First-principles data

| Crystal | Symmetry | Functional | Result |
|---|---|---|---|
| Zr$_{5}$MnSb$_{2}$ (zirconium manganese antimonide) | I4/mcm, tetragonal | r²SCAN | elongation of the equilibrium shape 1.17; flatness of the equilibrium shape 1; share of the equilibrium shape on its main form of face 27 %; mean surface energy of the equilibrium shape 1.481 J/m²; formation energy of a 5 nm particle -0.347 eV per atom; sphericity of the equilibrium shape 0.96 |
| W-Sn-Bi compound W$_{23}$Sn$_{3}$Bi$_{3}$ | P4/nmm, tetragonal | r²SCAN+rVV10 | elongation of the equilibrium shape 1; share of the equilibrium shape on its main form of face 84 %; mean surface energy of the equilibrium shape 0.76 J/m² |
| KCuUSe$_{3}$ (potassium copper uranium selenide) | Cmcm, orthorhombic | r²SCAN+rVV10 | elongation of the equilibrium shape 1.02; flatness of the equilibrium shape 1.61; share of the equilibrium shape on its main form of face 39 %; mean surface energy of the equilibrium shape 0.50 J/m²; formation energy of a 5 nm particle -1.202 eV per atom; sphericity of the equilibrium shape 0.87 |
| RbCsSiTe$_{3}$ | P2/m, monoclinic | r²SCAN+rVV10 | elongation of the equilibrium shape 1.15; flatness of the equilibrium shape 1.21; share of the equilibrium shape on its main form of face 44 %; mean surface energy of the equilibrium shape 0.20 J/m²; formation energy of a 5 nm particle -0.746 eV per atom; sphericity of the equilibrium shape 0.90 |
| Ti3Co4Ga | R-3m | r²SCAN | elongation of the equilibrium shape 1; flatness of the equilibrium shape 1.02; mean surface energy of the equilibrium shape 2.464 J/m²; formation energy of a 5 nm particle -0.214 eV per atom; sphericity of the equilibrium shape 0.95 |
| CoAuTe$_{4}$ (cobalt gold telluride) | P2/m, monoclinic | r²SCAN | elongation of the equilibrium shape 1.08; flatness of the equilibrium shape 1.92; share of the equilibrium shape on its main form of face 25 %; mean surface energy of the equilibrium shape 0.33 J/m²; formation energy of a 5 nm particle -0.048 eV per atom; sphericity of the equilibrium shape 0.85 |
| Al-Sn compound Al$_{8}$Sn | I4/mmm, tetragonal | r²SCAN | elongation of the equilibrium shape 1.07; flatness of the equilibrium shape 1; share of the equilibrium shape on its main form of face 37 %; mean surface energy of the equilibrium shape 0.77 J/m²; formation energy of a 5 nm particle 0.213 eV per atom; sphericity of the equilibrium shape 0.96 |
| tetragonal silver indium diselenide | - | r²SCAN+rVV10 | elongation of the equilibrium shape 1.2; flatness of the equilibrium shape 1; share of the equilibrium shape on its main form of face 43 %; mean surface energy of the equilibrium shape 0.47 J/m²; formation energy of a 5 nm particle -0.394 eV per atom; sphericity of the equilibrium shape 0.925 |
| Nb3Cr3C | Fd-3m | r²SCAN | elongation of the equilibrium shape 1; flatness of the equilibrium shape 1; mean surface energy of the equilibrium shape 3.00 J/m²; formation energy of a 5 nm particle 0.203 eV per atom; sphericity of the equilibrium shape 0.96 |